{"formula": "antifluorite Mg2Ge", "sg": "Fm-3m", "xc": "py-sc-fermi, on r2SCAN's energies with HSE06's band edges", "E_F − E_V at 700 K [eV]": 0.18, "common logarithm of the number of mobile holes per cubic centimetre at 700 K": 19.0}